DFT results

At the r²SCAN shifted to the HSE06 gap + SOC level, ThPoO (P4/nmm) shows a calculated onset above band gap of 0.14 eV, an onset of direct absorption at 10 per μm of 2.11 eV, a direct absorption at 589 nm of 9.9 per μm and an efficiency of an ideal solar cell 0.5 μm thick by direct absorption of 12.4 %.

At the r²SCAN shifted to the HSE06 gap level, Na3Mn2USe6 (C2/m) shows a calculated onset above band gap of 0.29 eV, an onset of direct absorption at 10 per μm of 1.76 eV, a direct absorption at 589 nm of 22 per μm and an efficiency of an ideal solar cell 0.5 μm thick by direct absorption of 24.8 %.

According to r²SCAN shifted to the HSE06 gap, AuGaS₂ (Pc) has a calculated onset above band gap of 0.54 eV, an onset of direct absorption at 10 per μm of 3.05 eV, a direct absorption at 589 nm of 0.14 per μm and an efficiency of an ideal solar cell 0.5 μm thick by direct absorption of 12.3 %.

At the r²SCAN+rVV10 shifted to the HSE06 gap level, NaCaRuCl₆ (P3̄1c) shows a calculated onset above band gap of 0.03 eV, an onset of direct absorption at 10 per μm of 3.97 eV, a direct absorption at 589 nm of 0.00 per μm and an efficiency of an ideal solar cell 0.5 μm thick by direct absorption of 11.1 %.

According to r²SCAN shifted to the HSE06 gap + SOC, RbPbAs (P63mc) has a calculated onset above band gap of 0.08 eV, an onset of direct absorption at 10 per μm of 1.51 eV, a direct absorption at 589 nm of 25 per μm and an efficiency of an ideal solar cell 0.5 μm thick by direct absorption of 11.2 %.

At the r²SCAN+U shifted to the HSE06 gap level, NiPtTeO₆ (P4₂nm) shows a calculated onset above band gap of 0.74 eV, an onset of direct absorption at 10 per μm of 3.45 eV, a direct absorption at 589 nm of 0.00 per μm and an efficiency of an ideal solar cell 0.5 μm thick by direct absorption of 5.0 %.

According to r²SCAN+U shifted to the HSE06 gap, Na₂Ni₅O₁₀ (P1̄) has a calculated onset above band gap of 0.03 eV, an onset of direct absorption at 10 per μm of 2.05 eV and an efficiency of an ideal solar cell 0.5 μm thick by direct absorption of 22.7 %.

According to r²SCAN shifted to the HSE06 gap, Y₃O₃Te (R3̄) has a calculated onset above band gap of 0.67 eV, an onset of direct absorption at 10 per μm of 1.19 eV, a direct absorption at 589 nm of 23 per μm and an efficiency of an ideal solar cell 0.5 μm thick by direct absorption of 7.4 %.

At the r²SCAN+rVV10 shifted to the HSE06 gap level, SrPaUS₆ (P3̄1c) shows a calculated onset above band gap of 0.56 eV, an onset of direct absorption at 10 per μm of 3.37 eV, a direct absorption at 589 nm of 0.00 per μm and an efficiency of an ideal solar cell 0.5 μm thick by direct absorption of 5.5 %.

According to r²SCAN+rVV10 shifted to the HSE06 gap, La₄N₂Te₃ (C2/m) has a calculated onset above band gap of 0.52 eV, an onset of direct absorption at 10 per μm of 2.05 eV, a direct absorption at 589 nm of 9.4 per μm and an efficiency of an ideal solar cell 0.5 μm thick by direct absorption of 16.9 %.

At the r²SCAN shifted to the HSE06 gap level, CaAg4F6 (P1) shows a calculated onset above band gap of 0.45 eV, an onset of direct absorption at 10 per μm of 4.77 eV, a direct absorption at 589 nm of 0.00 per μm and an efficiency of an ideal solar cell 0.5 μm thick by direct absorption of 5.9 %.

At the r²SCAN shifted to the HSE06 gap level, La₂SnS₅ (Pbam) shows a calculated onset above band gap of 0.18 eV, an onset of direct absorption at 10 per μm of 2.37 eV, a direct absorption at 589 nm of 7.5 per μm and an efficiency of an ideal solar cell 0.5 μm thick by direct absorption of 16.0 %.

According to r²SCAN shifted to the HSE06 gap, CsHgCdF6 (C2/m) has a calculated onset above band gap of 0.01 eV, an onset of direct absorption at 10 per μm of 1.97 eV and an efficiency of an ideal solar cell 0.5 μm thick by direct absorption of 23.6 %.

According to r²SCAN+rVV10 shifted to the HSE06 gap, Pb₂PoS (R3̄m) has a calculated onset above band gap of 0.27 eV, an onset of direct absorption at 10 per μm of 1.52 eV, a direct absorption at 589 nm of 57 per μm and an efficiency of an ideal solar cell 0.5 μm thick by direct absorption of 18.8 %.

According to r²SCAN+rVV10 shifted to the HSE06 gap, CsRb₃Cu₂P₂ (Pm) has a calculated onset above band gap of 0.25 eV, an onset of direct absorption at 10 per μm of 2.53 eV, a direct absorption at 589 nm of 1.5 per μm and an efficiency of an ideal solar cell 0.5 μm thick by direct absorption of 21.1 %.

At the r²SCAN+rVV10 shifted to the HSE06 gap level, C30H22N6 (P-1) shows a calculated onset above band gap of 0.00 eV, an onset of direct absorption at 10 per μm of 1.68 eV, a direct absorption at 589 nm of 0.00 per μm and an efficiency of an ideal solar cell 0.5 μm thick by direct absorption of 18.1 %.

According to r²SCAN shifted to the HSE06 gap + SOC, LaMg₃Bi₃ (R3̄) has a calculated onset above band gap of 0.36 eV, an onset of direct absorption at 10 per μm of 1.26 eV, a direct absorption at 589 nm of 39 per μm and an efficiency of an ideal solar cell 0.5 μm thick by direct absorption of 13.8 %.

According to r²SCAN+rVV10 shifted to the HSE06 gap, Ba₂BePuS₅ (Cmc2₁) has a calculated onset above band gap of 0.06 eV, an onset of direct absorption at 10 per μm of 2.17 eV, a direct absorption at 589 nm of 9.4 per μm and an efficiency of an ideal solar cell 0.5 μm thick by direct absorption of 27.8 %.

According to r²SCAN+rVV10 shifted to the HSE06 gap, Na₃CeY₃Se₈ (R3̄m) has a calculated onset above band gap of 0.31 eV, an onset of direct absorption at 10 per μm of 2.65 eV, a direct absorption at 589 nm of 0.00 per μm and an efficiency of an ideal solar cell 0.5 μm thick by direct absorption of 13.4 %.

At the r²SCAN+rVV10 shifted to the HSE06 gap level, Ba6Bi3P (P21/c) shows a calculated onset above band gap of 0.17 eV, an onset of direct absorption at 10 per μm of 1.73 eV, a direct absorption at 589 nm of 30 per μm and an efficiency of an ideal solar cell 0.5 μm thick by direct absorption of 26.9 %.

According to r²SCAN+U shifted to the HSE06 gap, Ba₄NiO₆ (R3̄c) has a calculated onset above band gap of 0.15 eV, an onset of direct absorption at 10 per μm of 2.88 eV, a direct absorption at 589 nm of 0.00 per μm and an efficiency of an ideal solar cell 0.5 μm thick by direct absorption of 9.5 %.

According to r²SCAN+rVV10 shifted to the HSE06 gap, Rb2K3AuP2 (P63/mmc) has a calculated onset above band gap of 0.51 eV, an onset of direct absorption at 10 per μm of 2.13 eV, a direct absorption at 589 nm of 8.5 per μm and an efficiency of an ideal solar cell 0.5 μm thick by direct absorption of 20.2 %.

According to r²SCAN+rVV10 shifted to the HSE06 gap, Cs₅Au₂OI (Immm) has a calculated onset above band gap of 0.75 eV, an onset of direct absorption at 10 per μm of 2.86 eV, a direct absorption at 589 nm of 0.068 per μm and an efficiency of an ideal solar cell 0.5 μm thick by direct absorption of 6.2 %.

At the r²SCAN shifted to the HSE06 gap level, Dy₂SnS₅ (Pbam) (remark: 4f levels left out) shows a calculated onset above band gap of 0.58 eV, an onset of direct absorption at 10 per μm of 2.46 eV, a direct absorption at 589 nm of 3.3 per μm and an efficiency of an ideal solar cell 0.5 μm thick by direct absorption of 20.7 %.

At the r²SCAN+rVV10 shifted to the HSE06 gap level, Tl₄GeS₄ (Cc) shows a calculated onset above band gap of 0.23 eV, an onset of direct absorption at 10 per μm of 2.83 eV, a direct absorption at 589 nm of 0.00 per μm and an efficiency of an ideal solar cell 0.5 μm thick by direct absorption of 10.6 %.

According to r²SCAN shifted to the HSE06 gap, LaPdIrO₆ (P3̄1c) has a calculated onset above band gap of 0.08 eV, an onset of direct absorption at 10 per μm of 1.60 eV, a direct absorption at 589 nm of 11 per μm and an efficiency of an ideal solar cell 0.5 μm thick by direct absorption of 22.0 %.

According to r²SCAN+rVV10 shifted to the HSE06 gap, Ra2NF (R-3m) has a calculated onset above band gap of 0.33 eV, an onset of direct absorption at 10 per μm of 2.87 eV, a direct absorption at 589 nm of 1.7 per μm and an efficiency of an ideal solar cell 0.5 μm thick by direct absorption of 20.1 %.

At the r²SCAN shifted to the HSE06 gap level, Tl₂AuF₈ (C2/m) shows a calculated onset above band gap of 0.50 eV, an onset of direct absorption at 10 per μm of 2.53 eV, a direct absorption at 589 nm of 1.1 per μm and an efficiency of an ideal solar cell 0.5 μm thick by direct absorption of 19.8 %.

According to r²SCAN shifted to the HSE06 gap, UO2Br2 (Pnma) has a calculated onset above band gap of 0.04 eV, an onset of direct absorption at 10 per μm of 2.76 eV, a direct absorption at 589 nm of 0.00 per μm and an efficiency of an ideal solar cell 0.5 μm thick by direct absorption of 9.0 %.

According to r²SCAN+rVV10 shifted to the HSE06 gap, KBa₄As₃O (I4/mcm) has a calculated onset above band gap of 0.21 eV, an onset of direct absorption at 10 per μm of 2.66 eV, a direct absorption at 589 nm of 1.0 per μm and an efficiency of an ideal solar cell 0.5 μm thick by direct absorption of 18.1 %.

According to r²SCAN+rVV10 shifted to the HSE06 gap, RbMnPuSe₃ (P2₁/m) has a calculated onset above band gap of 0.39 eV, an onset of direct absorption at 10 per μm of 3.29 eV, a direct absorption at 589 nm of 0.00 per μm and an efficiency of an ideal solar cell 0.5 μm thick by direct absorption of 10.3 %.

At the r²SCAN+U+rVV10 shifted to the HSE06 gap level, InCrBr₃ (P2₁/c) shows a calculated onset above band gap of 0.02 eV, an onset of direct absorption at 10 per μm of 4.16 eV, a direct absorption at 589 nm of 0.00 per μm and an efficiency of an ideal solar cell 0.5 μm thick by direct absorption of 12.7 %.